First-principles data

Q: What does DFT-r2SCAN give for La3Zn4In7 in C2/m?
A: The plasma frequency is 3.73 eV, the rms Fermi velocity is 5.69 ×10⁵ m/s, the resistivity times mean free path is 21.4 ×10⁻¹⁶ Ω m², the lowest plasma frequency is 3.25 eV, the highest plasma frequency is 4.09 eV and the resistivity times mean free path along best axis is 18.2 ×10⁻¹⁶ Ω m².

Task: estimate the DFT-r2SCAN result for La₁₀Sn₃Te₃ in P6̄2m, #189.
Answer: plasma frequency 2.04 eV, rms Fermi velocity 3.02 ×10⁵ m/s, resistivity times mean free path 41.4 ×10⁻¹⁶ Ω m², lowest plasma frequency 1.63 eV, highest plasma frequency 2.68 eV and resistivity times mean free path along best axis 28.6 ×10⁻¹⁶ Ω m²

Q: What does DFT-r2SCAN give for Al₂AuPtZr₂ in P6̄m2, #187?
A: The plasma frequency is 4.11 eV, the rms Fermi velocity is 5.14 ×10⁵ m/s, the resistivity times mean free path is 15.9 ×10⁻¹⁶ Ω m², the lowest plasma frequency is 3.62 eV, the highest plasma frequency is 4.95 eV and the resistivity times mean free path along best axis is 9.92 ×10⁻¹⁶ Ω m².

Q: What does DFT-r2SCAN give for Bi₂Ti₆V in P6̄2m, #189?
A: The plasma frequency is 1.39 eV, the rms Fermi velocity is 1.27 ×10⁵ m/s, the resistivity times mean free path is 34.6 ×10⁻¹⁶ Ω m², the lowest plasma frequency is 1.33 eV, the highest plasma frequency is 1.50 eV and the resistivity times mean free path along best axis is 28.6 ×10⁻¹⁶ Ω m².